At the r²SCAN with spin–orbit coupling level, LiYOSe (space group P4/nmm) shows a r2SCAN gap with the coupling of 3.12 eV.